Simulation summary

Q: What does r2SCAN meta-GGA give for V4Ru5Cu (space group P4/mmm)?
A: The net magnetic moment is 0.11 μB/atom.

Task: estimate the r²SCAN+rVV10 result for cubic Au (110)/cubic Sc₂O₃ (110) (remark: this method failed a lab check: work of separation).
Answer: work of separation 0.96 J/m²